Within r2SCAN, Cu1 Hf1 Ir1 (space group Cmcm, orthorhombic) is found to have a states at the Fermi level of 0.58 per eV per atom.
Cr1 H6 K2 Li1 (space group P$\bar{3}$m1, trigonal) was studied in r2SCAN, where its electrons per atom (filled shells, K 3p) equals 6.0, its band centre from the valence band top (filled shells, K 3p) equals -12.76 eV, its electrons per atom (filled shells, Cr 3d) equals 4.9, its band centre from the valence band top (filled shells, Cr 3d) equals -0.68 eV, its electrons per atom (filled shells, H 1s) equals 1.4 and its band centre from the valence band top (filled shells, H 1s) equals -1.64 eV.
As2 Au1 K4 Rb1 (space group R$\bar{3}$m, rhombohedral) (on the lattice of RbK4AuSb2) was studied in r2SCAN (remark: without LO-TO splitting), where its top optical phonon equals 170 cm-1.
Within r2SCAN, Fe1 Ni1 Pt1 Rh2 (space group P2$_1$/m, monoclinic) is found to have a states at Fermi level with spin-orbit coupling of 0.73 per eV per atom and a cohesive energy with spin-orbit coupling of 5.08 eV/atom.
A Zn-on-As antisite in As2 Sr1 Zn2 (space group P$\bar{3}$m1, trigonal) was studied in r2SCAN with HSE06 band edges, where its unpaired electrons (charge +2) equals 1 and its unpaired electrons (charge -2) equals 1.
Within r2SCAN, Pt2 Ru1 Ta1 (space group I4/mmm, tetragonal) is found to have an absorption of a small sphere in water (400 to 700 nm) of 8.0 μm²/μm³ and an absorption of a small sphere in water (700 to 1350 nm) of 3.0 μm²/μm³.
Within HSE06, Al5 Li1 Mg2 Te10 (space group I$\bar{4}$, tetragonal) is found to have a computed band gap with spin-orbit coupling of 2.62 eV.
Within r2SCAN, S4 Si1 Zn2 (space group I$\bar{4}$2m, tetragonal) is found to have a mean electron mass of 0.35 m_e.
the (001) monoclinic Li$_2$TiO$_3$ surface (outermost layer a half layer of Li, subsurface 3 O) was studied in r2SCAN, where its tensile surface stress averaged over directions equals -1.4 N/m.
Within r2SCAN, Ti3CN2 (space group P-3m1) is found to have a resistivity at 300 K of a square wire 8 nm wide in r2SCAN of 26.8 μΩ cm.
Cu2 K1 Na1 Se2 (space group P$\bar{3}$m1, trigonal) was studied in r2SCAN, where its energy above hull equals 31 meV/atom, its cohesive energy equals 3.24 eV/atom and its density equals 4.38 g/cm³.
the (001) C$_{18}$H$_{32}$MnN$_2$O$_8$P$_2$ surface (space group P$\bar{1}$, triclinic) (outermost layer H (out of HPO), subsurface N (out of H$_2$N), C, H (out of C$_3$H$_3$), C, CH, C, C and 2 H, from the bulk band edges) was studied in HSE06, where its surface electron affinity equals 3.20 eV.
Al4 As1 Te3 (space group I4/mmm, tetragonal) was studied in HSE06, where its density of states within about 0.2 eV of the Fermi level equals 0.288 states/eV per atom.
Within PET-MAD-S 1.6 (machine-learned potential), Pd7In (space group I4/mmm) (+3% uniaxial strain along [100], other dimensions held) is found to have a lowest optical phonon at the zone centre (negative if imaginary) of 83.17 cm⁻¹.
RuCoNi2Si8 (space group R-3m) was studied in GFN1-xTB (tight binding), where its volume equals 14.9 Å³/atom.
N4 Sn1 Sr4 (space group P$\bar{1}$, triclinic) was studied in r2SCAN, where its mean electron mass equals 0.28 m_e.
Ba1 Bi2 Sr2 (space group P$\bar{3}$m1, trigonal) was studied in r2SCAN+rVV10 shifted to the HSE06 gap, where its refractive index at long wavelengths equals 2.93, its electronic permittivity equals 8.56, its refractive index at 589 nm equals 4.08, its birefringence at long wavelengths equals 0.076, its birefringence at 589 nm equals 0.090 and its onset of direct absorption at 1 per μm equals 1.59 eV.
Within r2SCAN+rVV10, Bi3 Ca2 Sr3 (space group P6$_3$/mcm, hexagonal) is found to have a volume of 35.2 Å³/atom.
Ce1 Cs1 Cu1 S3 (space group Cmcm, orthorhombic) was studied in r2SCAN+rVV10, where its mean on site force constant (Cs) equals 33 N/m, its mean on site force constant (Ce) equals 185 N/m, its mean on site force constant (Cu) equals 72 N/m and its mean on site force constant (S) equals 104 N/m.
Al1 Au3 Zr2 (space group P4/mmm, tetragonal) was studied in HSE06 (remark: doubtful), where its density of states within about 0.2 eV of the Fermi level equals 0.544 states/eV per atom.
the (111) orthorhombic Fe$_3$B surface (space group Pnma, orthorhombic) was studied in r2SCAN, where its surface energy equals 2.63 J/m2.
Within r2SCAN, Ir5 Mo2 Rh1 (space group Amm2, orthorhombic) is found to have an interband ε2 (0.5 eV) of 67, an interband ε2 (0.75 eV) of 63, an interband ε2 (1 eV) of 47, an interband ε2 (1.25 eV) of 42, an interband ε2 (1.5 eV) of 38 and an interband ε2 (2 eV) of 43.
Within HSE06, Au6 Pd2 Sn1 (space group P4$_2$/mnm, tetragonal) is found to have a computed band gap of 0.00 eV.
Within PBEsol, As1 Br2 Ca3 F1 (space group P4/mmm, tetragonal) is found to have a mean electron mass of 0.38 m_e.
WTeBr9 (space group P21/m) was studied in r2SCAN+U+rVV10, where its elastic constant (C11) equals 22.7 GPa, its elastic constant (C12) equals 6.0 GPa, its elastic constant (C13) equals 5.0 GPa, its elastic constant (C22) equals 23.6 GPa, its elastic constant (C23) equals 5.0 GPa and its elastic constant (C33) equals 29.0 GPa.
B2 S4 Sr1 (space group I4/m, tetragonal) was studied in r2SCAN, where its electron mass (in the ab plane) equals 0.47 m_e and its electron mass (along c) equals 0.56 m_e.
Ag1 Au2 Ba8 (space group C2/m, monoclinic) was studied in r2SCAN, where its resistivity times mean free path along worst axis equals 80.3 ×10⁻¹⁶ Ω m² and its spin polarisation of current equals 5 %.
Within r2SCAN+rVV10, Cl4 I2 Ni1 V1 (space group C2/m, monoclinic) is found to have a mean distance from the Ni site to its 4 nearest neighbours of 2.340 Å.
Within vdW-DF2, Be1 Cd1 Hg3 Te5 (space group R3m, rhombohedral) is found to have a volume of 37.2 Å³/atom.
Cu3Au-type TiPt$_3$ (at 4 GPa) was studied in PET-OMat-S (machine-learned potential), where its lowest optical phonon at the zone centre (negative if imaginary) equals 106.2 cm⁻¹.
Within r2SCAN, beta-WB (space group Cmcm, orthorhombic) (at 300 K) is found to have a frequency below which heat is carried (50%) of 107 cm-1 and a frequency below which heat is carried (90%) of 168 cm-1.
Within r2SCAN+rVV10 with HSE06 band edges, a Se vacancy defect in olivine-type Ca$_2$SiSe$_4$ (site 8d at 0.17 0.54 0.26, in the growth that favours it most) (remark: further charges may be stable) is found to have a formation energy with Fermi level in mid gap of 2.31 eV.